When Pr2Ni2Cd (P4/mbm, tetragonal) is calculated with r²SCAN (remark: 4f moments left out), the net spin moment is 0.00 μ_B/atom.
We ran AMSET, without screening, in r2SCAN with spin-orbit coupling on PbSc2Te4 (C2/m, monoclinic) (temperature: 300, carriers: electrons, doping: 19) and found that its AMSET-calculated electron mobility μe at 300 K is 63 cm² V⁻¹ s⁻¹, its AMSET-predicted Seebeck coefficient α at 300 K for 10¹⁹ cm⁻³ electron doping is -271 μV/K and its maximum n-type power factor at 300 K (AMSET) is 11.4 μW/(cm K²).
We ran r2SCAN with HSE06 band edges on a Pr substitutional on Tb in TbTaO4 (C2/c, monoclinic) (in the growth that favours it most) and found that its defect formation energy E^f for a mid-gap Fermi level is 0.13 eV.
We ran r2SCAN+rVV10 on K2TcBrCl5 (I4mm, tetragonal) and found that its TN is 17 K, its mean-field estimate of the ordering temperature is 31 K, its paramagnetic Curie–Weiss temperature is -78 K, its magnon band width is 9.4 meV, its spin-wave velocity along the fastest direction is 7.1 km s⁻¹ and its minimum spin-wave velocity is 1.9 km s⁻¹.
When Na5GaGe2 (P2_1/m, monoclinic) is calculated with r2SCAN + spin-orbit coupling (remark: The undoped crystal's own electrons and holes change the coefficient by 10 μV/K or more up to 10¹⁹ per cm³ at 600 K and up to 10²⁰ at 900 K, and the second set's often at heavier doping and lower temperature too. Those values, of which some even have their sign reversed, hang on the gap, and on giving electrons and holes the same relaxation time. r2SCAN usually makes a gap too narrow. HSE06 gives these bands a gap of 0.38 eV), the undoped σ/τ along the least conducting axis at 300 K is 0.00053 ×10¹⁸ per Ω m s, the undoped σ/τ along the least conducting axis at 600 K is 0.083 ×10¹⁸ per Ω m s and the undoped σ/τ along the least conducting axis at 900 K is 0.56 ×10¹⁸ per Ω m s.
We ran r²SCAN on the (11-21) surface of WFe2 (P63/mmc) and found that its specific surface energy is 2.98 J m-2.
When Rb2Nb(IO3)6 (R-3) is calculated with r²SCAN, the modulus of the Nb atomic spin moment with SO coupling is 0.41 μ_B and the total spin magnetic moment with spin-orbit coupling is 0.99 μB per formula unit.
We ran r2SCAN+rVV10 on Pm-3n W(100) grown on Cmcm ZrSi2(010) and found that its work of interfacial separation is 5.63 J m-2, its shortest interfacial contact distance is 2.53 Å and its junction contact potential is -0.54 eV.
When the β-(Al0.125Ga0.875)2O3–β-Al0.5In0.25Ga1.25O3 heterointerface, coherently strained to (010)-oriented β-Al0.5In0.25Ga1.25O3 is calculated with a dielectric-dependent hybrid + spin-orbit coupling (remark: this method failed a lab check: barrier for holes), the VBM of β-(Al0.125Ga0.875)2O3 relative to β-Al0.5In0.25Ga1.25O3 is -0.064 eV.
We ran HSE06+D3 on SeOF2 (Pca2_1, orthorhombic) and found that its me* is 1.01 m_e.
When a Fe3In2GaO9(0001) slab (P6_3/mcm, hexagonal) is calculated with r2SCAN+U, the surface IP is 5.69 eV.
When Ca2Au9Sn (R-3m, rhombohedral) is calculated with r²SCAN, the ħω_p (intraband, unscreened) is 4.11 eV, the smallest principal Drude plasma energy ħω_p is 3.89 eV, the quasi-static Q_LSPR (−ε1/ε2) at 633 nm is 0.90, the solar absorptivity of the opaque material is 32 %, the VLT (10 nm film) is 34 % and the width of the photon-energy range with hyperbolic dispersion is 0.00 eV.